Computed values

Compound & Case & Theory & Remark & Result \\
\hline
antiferrodistortive SrTiO$_{3}$ & Ni substituting for Ti (NiTi) & r2SCAN with HSE06 band edges & further charges may be stable; By its imaginary polar vibration the perfect crystal would distort at 0 K, and these numbers are for the undistorted form & emission FWHM at 300 K for electron capture in charge state 0 0.67 eV \\
chalcopyrite CuAlTe$_{2}$ & Al on the Te site (AlTe) & r2SCAN+rVV10 with HSE06 band edges & further charges may be stable & 300 K emission peak width (FWHM) for capture of a VBM hole by the -1 charge state 0.24 eV \\